DFT results

Q: What does DFT (r2SCAN) give for Ba2MgIr4Ge4 (Cmcm)?
A: The bulk modulus is 113 GPa.

Q: What does DFT (LDA) give for Cr3AgO8 (C2/m) (remark: doubtful: the gap is so narrow that the bands may be crossed or inverted)?
A: The calculated bandgap is 0.0 eV.

Q: What does DFT (r2SCAN) give for Mg2PdPt (Cmmm)?
A: The width of the hyperbolic region is 0.00 eV and the mean imaginary part of the interband dielectric function from 800 to 2500 nm is 26.

Q: What does DFT (r2SCAN) give for Ti5InAl4 (P4/mmm)?
A: The bulk modulus is 118 GPa.

Task: estimate the DFT (r2SCAN) result for MgSc2NbN4 (P2/m).
Answer: Nb quadrupolar coupling magnitude 41.3 MHz and frequency of the uppermost Nb NQR line 6.79 MHz

Q: What does r²SCAN+U give for fresnoite-type K2V3O8?
A: The F_vib(50 K) is 67 meV/atom, the F_vib(100 K) is 64 meV/atom, the F_vib(200 K) is 51 meV/atom, the F_vib(298 K) is 29 meV/atom, the F_vib(600 K) is -72 meV/atom and the F_vib(1000 K) is -260 meV/atom.

Q: What does r²SCAN+U give for tetragonal spinel CuMn2O4?
A: The density of states at the Fermi level is 0.31 per eV per atom.

Task: estimate the DFT (r2SCAN) result for the 193Ir Mössbauer parameters of Ir4Pt (Immm).
Answer: ⟨δ⟩ relative to Ir metal -0.12 mm/s

Task: estimate the HSE06 with spin–orbit coupling result for mobile electrons in LaBiO2Te (I4mm).
Answer: 600 K Seebeck coefficient when doped to 1e+18 carriers per cubic centimeter -457 μV K⁻¹, 600 K Seebeck coefficient when doped to 1e+19 carriers per cubic centimeter -269 μV K⁻¹, 600 K Seebeck coefficient when doped to 1e+20 carriers per cubic centimeter -147 μV K⁻¹ and 600 K Seebeck coefficient when doped to 1e+21 carriers per cubic centimeter -65 μV K⁻¹

Task: estimate the r²SCAN with HSE06's shift result for a-Si-Mg-Ti-O (cation ratio Si:Mg:Ti = 74:18:8) (remark: a learned potential made the glass).
Answer: calculated Eg (Tauc) 4.957 eV and index of refraction at 633 nm 1.547

Q: What does r²SCAN with spin–orbit coupling give for hole-type charge carriers in Bi2ZnPdO6 (R3) (remark: The undoped crystal's own electrons and holes change the coefficient by 10 μV/K or more up to 10¹⁸ per cm³ at 600 K and up to 10¹⁹ at 900 K, and the second set's often at heavier doping and lower temperature too. Those values, of which some even have their sign reversed, hang on the gap, and on giving electrons and holes the same relaxation time. r2SCAN usually makes a gap too narrow. HSE06 gives these bands a gap of 1.74 eV)?
A: The maximum S²σ/τ at 300 K is 23 ×10¹⁰ W/(m K² s), the maximum S²σ/τ at 600 K is 33 ×10¹⁰ W/(m K² s) and the maximum S²σ/τ at 900 K is 38 ×10¹⁰ W/(m K² s).

Q: What does r²SCAN+rVV10 give for RbSb (P21/c)?
A: The nearest-neighbour spacing d(Sb–Sb) is 2.85 angstrom and the nearest-neighbour bond length d(Rb–Sb) is 3.65 angstrom.

Q: What does r²SCAN+rVV10 give for LaHg2Te (Cmcm)?
A: The shear modulus is 19 GPa and the Young's modulus of elasticity is 50 GPa.

Task: estimate the DFT (r2SCAN) result for Sc3NiSi3 (Pnma).
Answer: formation energy -0.9 eV per atom

Task: estimate the DFT (r2SCAN) result for SrLaSn2 (P4/mmm).
Answer: ratio of absorption cross-section to particle volume for a small sphere suspended in water at wavelengths of 400 to 700 nm 16 μm²/μm³ and ratio of absorption cross-section to particle volume for a small sphere suspended in water at wavelengths of 700 to 1350 nm 6.0 μm²/μm³

Task: estimate the optB88-vdW result for Mg4CdZnS6 (P2/m) (external pressure of 8 GPa).
Answer: calculated minimum direct band gap 1.761 eV

Q: What does r²SCAN+rVV10 with HSE06 band edges give for the cubic Y3Al5O12(110)/tetragonal CuInS2(101) heterojunction?
A: The hole barrier from Y3Al5O12 into CuInS2 is -2.69 eV and the electron barrier from CuInS2 into Y3Al5O12 is 2.37 eV.

Q: What does DFT (r2SCAN) give for Ba2InTeO6 (Fm-3m)?
A: The number of electrons in occupied 5s states per Te atom is 1.1, the occupied Te 5s band center relative to the Fermi level is -10.26 eV, the number of electrons in occupied 5p states per Te atom is 1.4, the occupied Te 5p band center relative to the Fermi level is -7.70 eV, the number of electrons in occupied 2p states per O atom is 5.0 and the occupied O 2p band center relative to the Fermi level is -4.58 eV.

Q: What does DFT (r2SCAN) give for Ba2CaSn2 (C2/m)?
A: The ratio of absorption cross-section to particle volume for a small sphere suspended in water at wavelengths of 400 to 700 nm is 15 μm²/μm³ and the ratio of absorption cross-section to particle volume for a small sphere suspended in water at wavelengths of 700 to 1350 nm is 3.2 μm²/μm³.

Task: estimate the PET-OMat-S (machine-learned potential) result for Sc4Au3In (R-3m) (external pressure of 1.5 GPa).
Answer: softest optical mode frequency at q = 0 (negative if unstable) 25.68 cm-1

Task: estimate the DFT (r2SCAN) result for BaNiSn2Ge (I4mm).
Answer: number of electrons in occupied 5p states per Sn atom 2.8, occupied Sn 5p band center relative to the Fermi level -3.04 eV, number of electrons in occupied 4s states per Ge atom 1.6, occupied Ge 4s band center relative to the Fermi level -8.28 eV, number of electrons in occupied 4p states per Ge atom 3.1 and occupied Ge 4p band center relative to the Fermi level -2.71 eV

Q: What does r²SCAN+rVV10 give for NaYPuBr6 (P-31c)?
A: The energy above the ground-state hull is 22 meV/atom, the crystal binding energy relative to isolated atoms is 3.94 eV per atom, the calculated density is 4.72 g/cm^3 and the E_form (SOC) is -1.895 eV per atom.

Task: estimate the r²SCAN+rVV10 result for a MoSeTe/WSe2 heterobilayer.
Answer: Eb 17.43 meV Å⁻², vdW gap width 3.756 angstrom and interface dipole (ID) -0.049 eV

Q: What does DFT (r2SCAN) give for InF2 (C2/c)?
A: The F_vib(50 K) is 38 meV/atom, the F_vib(100 K) is 34 meV/atom, the F_vib(200 K) is 14 meV/atom, the F_vib(298 K) is -15 meV/atom, the F_vib(600 K) is -146 meV/atom and the F_vib(1000 K) is -377 meV/atom.